Task: estimate the r2SCAN result for TiPd14Ag (space group P4/mmm).
Answer: nearest neighbours (Ti–Pd) 2.72 Å, nearest neighbours (Pd–Pd) 2.73 Å and nearest neighbours (Pd–Ag) 2.77 Å

Task: estimate the r2SCAN result for ZrVAl (space group P4mm).
Answer: nearest neighbours (V–V) 2.54 Å, nearest neighbours (V–Al) 2.71 Å, nearest neighbours (Zr–V) 2.86 Å and nearest neighbours (Zr–Al) 2.95 Å

Q: What does r2SCAN give for NiGa (space group P6/mmm)?
A: The nearest neighbours (Ni–Ga) is 2.44 Å.

Q: What does r2SCAN+rVV10 give for TlCaPuBr₆ (space group No. 163)?
A: The nearest neighbours (Ca–Br) is 2.88 Å, the nearest neighbours (Pu–Br) is 2.88 Å and the nearest neighbours (Tl–Br) is 3.27 Å.

Q: What does r2SCAN give for Sr₅Al₃F₁₉ (space group No. 87)?
A: The nearest neighbours (Al–F) is 1.77 Å and the nearest neighbours (Sr–F) is 2.34 Å.

Q: What does r2SCAN+rVV10 give for C₁₆H₁₁NOS (space group No. 9)?
A: The nearest neighbours (C–H) is 1.08 Å, the nearest neighbours (C–O) is 1.22 Å, the nearest neighbours (C–N) is 1.31 Å, the nearest neighbours (C–C) is 1.37 Å and the nearest neighbours (C–S) is 1.77 Å.

Q: What does r2SCAN give for CaLa₂BiO₆ (space group No. 146)?
A: The nearest neighbours (Bi–O) is 2.25 Å, the nearest neighbours (Ca–O) is 2.32 Å and the nearest neighbours (La–O) is 2.39 Å.

Task: estimate the r2SCAN+rVV10 result for CaPdBi₃ (space group No. 38).
Answer: nearest neighbours (Pd–Bi) 2.80 Å and nearest neighbours (Ca–Pd) 3.13 Å

Task: estimate the r2SCAN+U+rVV10 result for FeIBr5 (space group C2/c).
Answer: nearest neighbours (Fe–Br) 2.29 Å and nearest neighbours (I–Br) 2.76 Å

Task: estimate the r2SCAN result for PdCuAuIn (space group No. 216).
Answer: nearest neighbours (Cu–Au) 2.75 Å, nearest neighbours (Pd–Au) 2.75 Å and nearest neighbours (Pd–In) 2.75 Å

Task: estimate the r2SCAN result for NaLi6TaO6 (space group R-3m).
Answer: nearest neighbours (Li–O) 1.91 Å, nearest neighbours (Ta–O) 2.01 Å and nearest neighbours (Na–Li) 2.92 Å

Task: estimate the r2SCAN+rVV10 result for RbNb2PSe10 (space group Pc).
Answer: nearest neighbours (P–Se) 2.15 Å, nearest neighbours (Se–Se) 2.30 Å, nearest neighbours (Nb–Se) 2.61 Å and nearest neighbours (Rb–Se) 3.52 Å

Q: What does r2SCAN+rVV10 give for C₆H₁₄Cl₄N₂Pd (space group No. 2)?
A: The nearest neighbours (N–H) is 1.04 Å, the nearest neighbours (H–C) is 1.09 Å, the nearest neighbours (H–Cl) is 2.11 Å and the nearest neighbours (Pd–Cl) is 2.31 Å.

Task: estimate the r2SCAN result for UAl (space group No. 51).
Answer: nearest neighbours (U–U) 2.64 Å and nearest neighbours (Al–Al) 2.69 Å

Q: What does r2SCAN give for Y₂MnInC (space group No. 123)?
A: The nearest neighbours (Mn–C) is 2.02 Å, the nearest neighbours (Y–C) is 2.50 Å and the nearest neighbours (Y–In) is 3.21 Å.

Task: estimate the r2SCAN result for La₆Ru₃Au (space group No. 11).
Answer: nearest neighbours (La–Ru) 2.64 Å and nearest neighbours (La–Au) 3.22 Å

Q: What does r2SCAN+rVV10 give for HfTeSe (space group C2/m)?
A: The nearest neighbours (Hf–Se) is 2.66 Å and the nearest neighbours (Hf–Te) is 2.89 Å.

Task: estimate the r2SCAN result for NaMg(SO₄)₂ (space group No. 164).
Answer: nearest neighbours (S–O) 1.47 Å, nearest neighbours (Mg–O) 2.03 Å and nearest neighbours (Na–O) 2.58 Å

Q: What does r2SCAN give for Sc₄NiPd₃ (space group No. 123)?
A: The nearest neighbours (Sc–Ni) is 2.76 Å and the nearest neighbours (Sc–Pd) is 2.83 Å.

Q: What does r2SCAN give for LaNi₂BiSb (space group No. 129)?
A: The nearest neighbours (Ni–Sb) is 2.49 Å, the nearest neighbours (Ni–Bi) is 2.65 Å and the nearest neighbours (La–Ni) is 3.24 Å.

Q: What does r2SCAN give for Sc₂Mg₃In (space group No. 69)?
A: The nearest neighbours (Mg–In) is 2.84 Å, the nearest neighbours (Mg–Mg) is 2.84 Å and the nearest neighbours (Sc–Sc) is 3.20 Å.

Q: What does r2SCAN+rVV10 give for AgTe₂Se₃ (space group No. 139)?
A: The nearest neighbours (Ag–Se) is 2.67 Å and the nearest neighbours (Te–Se) is 2.80 Å.

Q: What does r2SCAN give for Zr₃NiO (space group No. 63)?
A: The nearest neighbours (Zr–O) is 2.29 Å and the nearest neighbours (Zr–Ni) is 2.65 Å.

Q: What does r2SCAN give for Ba₃Mg₂Zn₃ (space group No. 63)?
A: The nearest neighbours (Mg–Zn) is 2.83 Å and the nearest neighbours (Ba–Zn) is 3.37 Å.